{"compound": "LaYCu2O2Te2", "space_group": "P4mm", "method": "r²SCAN", "shortest Y–O distance [Å]": 2.28, "shortest La–O distance [Å]": 2.39, "shortest Cu–Te distance [Å]": 2.64}